cubic BAs, temperature: 300 | Boltzmann equation in r2SCAN+rVV10 | r2SCAN BTE lattice thermal conductivity at room temperature, averaged over x, y and z 1426.45 W/(m·K) | lowest directional κL at room temperature (r2SCAN, phonon BTE) 1426.45 W/(m·K) | max-to-min anisotropy ratio of the phonon thermal conductivity at room temperature from r²SCAN BTE calculations 1.00 | mean relative phonon linewidth at room temperature (dispersion-corrected r2SCAN) 0.0 % | relative coherence contribution to the lattice thermal conductivity at room temperature (BTE, r2SCAN) 0.04 % [experiment: thermal conductivity 1300 W/(m K) (zincblende, single crystal, 298 K)]
chalcopyrite-type ZnSiP₂, temperature: 300, grain: 20 | Boltzmann equation in r2SCAN | r2SCAN BTE lattice thermal conductivity at room temperature, averaged over x, y and z 27.74 W/(m·K) | lowest directional κL at room temperature (r2SCAN, phonon BTE) 27.63 W/(m·K) | max-to-min anisotropy ratio of the phonon thermal conductivity at room temperature from r²SCAN BTE calculations 1.01 | mean fractional phonon linewidth at room temperature from r²SCAN Boltzmann transport calculations 0.62 % | relative coherence contribution to the lattice thermal conductivity at room temperature (BTE, r2SCAN) 0.58 % | mean phonon thermal conductivity κph at room temperature and 20 nm grain size calculated with the r2SCAN functional 3.49 W/(m·K)